[DFT-r2SCAN] Rb2Ge2O3 (#199): shallow-acceptor binding energy (hydrogenic effective-mass model) = 100.7 meV, effective Bohr radius of a hydrogenic acceptor = 8.9 Å, effective static dielectric constant seen by a point charge = 8.2